DFT results

rhombohedral Na<sub>6</sub>Ga<sub>5</sub>As<sub>5</sub>O<sub>3</sub> in R3m / DFT-r2SCAN / cell volume V (hexagonal axes, 57 atoms): 1086 Å³ / volume per atom: 19.06 Å³
cubic Cs<sub>2</sub>CuInBr<sub>6</sub> in Fm-3m / AM05 / volume of the unit cell: 1237 Å³ / number of formula units Z: 4